## Ca1 Mg5 N4 (C2)
r2SCAN+D4 results
unit cell volume: 255.9 Å³
number of formula units Z: 2

## Mg1 N2 Si1 (P3m1)
PET-OMat-S+D3(BJ) (machine-learned potential) results
volume of the unit cell: 43.18 Å³
number of formula units Z: 1
volume per atom: 10.80 Å³

## Co1 Ni1 Ta4 (Cmme)
MACE-MPA-0 (machine-learned potential) results
unit cell volume (Z = 4): 376.7 Å³
volume per atom: 15.70 Å³

## Cr1 O6 W1 (P4cc)
DFT (PBEsol) results
volume of the conventional unit cell (Z = 2): 198.0 Å³
volume per atom: 12.37 Å³

## Pd1 Si6 Sr2 Zn1 (Cm)
revPBE results
conventional cell volume (20 atoms): 392.4 Å³

## Mn2 Ti1 (I4/mmm)
MS-B86bl results
conventional cell volume (Z = 2): 72.98 Å³

## BaPdZrSe3 (P21/m)
r2SCAN+rVV10 results
cell volume V (12 atoms): 292.6 Å³
volume per atom: 24.38 Å³

## Hf1 N1 Zn1 (P3)
DFT (r2SCAN) results
volume of the unit cell: 942.5 Å³
number of atoms in the cell: 72
volume per atom: 13.09 Å³

## Y3IrAu2 (P4/mmm)
DFT (r2SCAN) results
volume of the unit cell (Z = 1): 131.9 Å³
volume per atom: 21.99 Å³

## Co1 Ni1 Si4 (R-3m)
DFT (PBEsol) results
volume of the unit cell (hexagonal axes): 455.8 Å³
number of formula units Z: 6

## Cu1 F7 V1 (P2_1/m)
r2SCAN+U results
unit-cell volume: 248.0 Å³
number of atoms in the cell: 18

## BeGa2O4 (P21/m)
DFT (r2SCAN) results
volume of the unit cell (14 atoms): 157.2 Å³

## GaIn4As4N (Imm2)
DFT (PBEsol) results
unit cell volume (Z = 2): 479.9 Å³

## Ba3PO2N2F (C2/c)
DFT (r2SCAN) results
unit cell volume (Z = 4): 613.4 Å³

## ordered Zr0.5Ti0.5O2 (Pmn2_1)
DFT (PBE) results
unit cell volume (12 atoms): 142.5 Å³
volume per atom: 11.88 Å³

## C16H13BrO4 (P-1)
r2SCAN+rVV10 results
cell volume V (68 atoms): 664.4 Å³
volume per atom: 9.770 Å³